{"formula": "calcium silver arsenide (CaAgAs)", "sg": "P6̄2m, #189", "xc": "PET-OMAD", "(∂P/∂T)_V at room temperature (MLIP) [MPa/K]": 3.62}
{"formula": "AcOsPO", "sg": "P4/nmm, #129", "xc": "PET-MAD", "(∂P/∂T)_V at room temperature (MLIP) [MPa/K]": 2.67}
{"formula": "Ni3InN", "sg": "Pm-3m", "xc": "PET-OMAD", "(∂P/∂T)_V at room temperature (MLIP) [MPa/K]": 6.45}
{"formula": "beta″-MgAl₃", "xc": "PET-OMAD", "(∂P/∂T)_V at room temperature (MLIP) [MPa/K]": 5.53}
{"formula": "AcB₂C₂", "sg": "P4/mbm, #127", "xc": "PET-OMat", "(∂P/∂T)_V at room temperature (MLIP) [MPa/K]": 2.16}
{"formula": "zinc zirconium nitride (ZnZrN₂)", "sg": "P6₃/mmc, #194", "xc": "PET-OMAD", "(∂P/∂T)_V at room temperature (MLIP) [MPa/K]": 1.62}
{"formula": "Nd₂Si₂O₇", "sg": "C2/m, #12", "xc": "PET-OMat", "(∂P/∂T)_V at room temperature (MLIP) [MPa/K]": 0.61}
{"formula": "Na₂ZnGeSe₄", "sg": "I4̄2m, #121", "xc": "PET-OMAD", "(∂P/∂T)_V at room temperature (MLIP) [MPa/K]": 2.46}